DFT results

| compound | symmetry | case | method | remark | result |
|---|---|---|---|---|---|
| Al2CO | R-3m | Mg-for-Al substitution (MgAl) | a hydrogen-like model (on r²SCAN's band mass) | a hydrogen-like estimate | defect's acceptor level, above the valence-band top 0.07 eV; defect's deepest level, from the nearer band edge 0.07 eV |
| CuZnAl2Si3BN8 | P-4 | Fe-for-Al substitution (FeAl) | r²SCAN, against HSE06's band edges | - | defect's acceptor level, above the valence-band top 2.27 eV; defect's deepest level, from the nearer band edge 1.50 eV |
| Li2ZnGaAlS5 | C2 | P on S's site | r²SCAN+rVV10, against HSE06's band edges | - | defect's acceptor level, above the valence-band top 1.21 eV; defect's deepest level, from the nearer band edge 1.21 eV; peak energy of the acceptor's emission 2.56 eV; defect's classical barrier to capture 3.47 eV |
| MgCd3Te4 | Amm2 | Na on Mg's site | r²SCAN+rVV10, against HSE06's band edges | - | defect's acceptor level, above the valence-band top 0.17 eV; defect's deepest level, from the nearer band edge 0.17 eV |
| orthorhombic SiS2 | - | Al-for-Si substitution (AlSi) | r²SCAN+rVV10, against HSE06's band edges | - | defect's acceptor level, above the valence-band top 1.00 eV; defect's deepest level, from the nearer band edge 1.00 eV |
| LaAg5F8 | I-4m2 | Sr-for-La substitution (SrLa) | r²SCAN, against HSE06's band edges | - | defect's acceptor level, above the valence-band top 0.16 eV; defect's deepest level, from the nearer band edge 0.16 eV |
| 2H-SiC | P63mc | In on Si's site | r²SCAN, against HSE06's band edges | - | defect's acceptor level, above the valence-band top 0.25 eV; defect's deepest level, from the nearer band edge 0.25 eV |
| β-SnS | - | N interstitial (N_i) | a hydrogen-like model (on r²SCAN+rVV10's band mass) | a hydrogen-like estimate | defect's acceptor level, above the valence-band top 0.00 eV; defect's deepest level, from the nearer band edge 0.00 eV |